DFT results

Within r2SCAN+rVV10, Rb4MnPu3S8 [R-3m] is found to have a magnitude of the spin contribution to the manganese magnetic moment in the presence of SOC of 4.46 Bohr magnetons, a magnitude of the spin contribution to the plutonium magnetic moment in the presence of SOC of 4.30 Bohr magnetons and a net spin magnetic moment including spin–orbit interaction of 8.56 μB per formula unit.
LiAc2CoO6 [I4/mmm] was studied in r2SCAN+U, where its magnitude of the spin contribution to the cobalt magnetic moment in the presence of SOC equals 1.66 Bohr magnetons.
In₂VTe₄ [P3̄m1] was studied in r2SCAN+rVV10, where its magnitude of the spin contribution to the vanadium magnetic moment in the presence of SOC equals 2.60 Bohr magnetons.
Within r2SCAN+U, Li2CaNpBr8 [P-1] is found to have a magnitude of the spin contribution to the neptunium magnetic moment in the presence of SOC of 2.83 Bohr magnetons and a net spin magnetic moment including spin–orbit interaction of 2.88 μB per formula unit.
Ce₃Ag₄Sn₄ [Immm] was studied in DFT-r2SCAN, where its magnitude of the spin contribution to the cerium magnetic moment in the presence of SOC equals 1.03 Bohr magnetons.
Fr2LiPuBr6 [Fm-3m] was studied in r2SCAN+rVV10, where its magnitude of the spin contribution to the plutonium magnetic moment in the presence of SOC equals 4.61 Bohr magnetons and its net spin magnetic moment including spin–orbit interaction equals 4.85 μB per formula unit.
NaCmI4 [P-1] was studied in r2SCAN+rVV10, where its absolute local spin moment on curium including SOC equals 6.67 Bohr magnetons.
Within DFT-r2SCAN, Hf₂ZrFe [Cmcm] is found to have a magnitude of the spin contribution to the iron magnetic moment in the presence of SOC of 1.64 Bohr magnetons.
Within r2SCAN+U, NaLi₂NpBr₆ [R3] is found to have a magnitude of the spin contribution to the neptunium magnetic moment in the presence of SOC of 3.65 Bohr magnetons and a net spin magnetic moment including spin–orbit interaction of 3.88 μB per formula unit.
Within r2SCAN+U, LiPbWF₈ [I4̄] is found to have a magnitude of the spin contribution to the tungsten magnetic moment in the presence of SOC of 0.50 Bohr magnetons and a net spin magnetic moment including spin–orbit interaction of 0.99 μB per formula unit.
Within r2SCAN+U, MnRh₂IrO₈ [Cmmm] is found to have a magnitude of the spin contribution to the manganese magnetic moment in the presence of SOC of 2.62 Bohr magnetons, a magnitude of the spin contribution to the rhodium magnetic moment in the presence of SOC of 0.17 Bohr magnetons, a magnitude of the spin contribution to the iridium magnetic moment in the presence of SOC of 0.25 Bohr magnetons and a net spin magnetic moment including spin–orbit interaction of 1.66 μB per formula unit.
Within DFT-r2SCAN, MnPd₉Sn₂ [P4/mmm] is found to have a magnitude of the spin contribution to the manganese magnetic moment in the presence of SOC of 4.21 Bohr magnetons and a net spin magnetic moment including spin–orbit interaction of 4.78 μB per formula unit.